Simulation summary

At the r²SCAN level, the Ti5Re3Ru(11-20) surface (P3m1) (remark: on (11−20), next to Ti) shows a barrier to splitting gaseous CH4 in r2SCAN of 0.33 eV and a transition-state energy for splitting CH4 in r2SCAN of 0.33 eV.